Calculated properties

K$_2$AgSbBr$_6$ (space group P2$_1$/c), 121Sb Mössbauer effect; r2SCAN+rVV10; antimony isomer shift referenced to InSb: -9.50 mm/s; Sb quadrupole coupling constant: -0.51 mm/s; electric field gradient V$_{zz}$ at Sb: 1.16 ×10²¹ V/m²; (V$_{xx}$ − V$_{yy}$)/V$_{zz}$ at the Sb site: 0.47
C12H12N2O2S (space group P-1); r2SCAN+rVV10; conduction-band effective mass: 3.90 m_0
(HCl)$_2$(Br$_2$) (space group P$\bar{1}$); r2SCAN+rVV10; absolute value of the nuclear quadrupole coupling constant of bromine: 754 MHz; highest pure quadrupole resonance frequency of bromine: 378 MHz; electric field gradient V$_{zz}$ at Cl: 28.3 ×10²¹ V/m²; (V$_{xx}$ − V$_{yy}$)/V$_{zz}$ at the Cl site: 0.23; absolute value of the nuclear quadrupole coupling constant of chlorine: 55.8 MHz; highest pure quadrupole resonance frequency of chlorine: 28.2 MHz
TiTcB$_2$ (space group Pnma); r2SCAN with the coupling to phonons; electronic specific heat coefficient γ calculated with r2SCAN: 5.43 mJ/(mol K²)